DFT results

With PET-OMAD-S (machine-learned potential), we obtain for LaPt2PdSi2 (P-3m1) a shear modulus (VRH average) of 43.58 GPa, a Hill-averaged Young's modulus of 118.7 GPa, an elastic constant C11 of 235.6 GPa, an elastic constant C12 of 146.7 GPa, an elastic constant C13 of 97.86 GPa and an elastic constant C33 of 167.8 GPa. With r2SCAN+rVV10 with HSE06 band edges, we obtain for Rbᵢ in rubidium hexachloroplatinate(IV) (Rb₂PtCl₆) (#225) (remark: further charges may be stable) a N_unpaired (q = +1) of 0.00 and a N_unpaired (q = 0) of 1.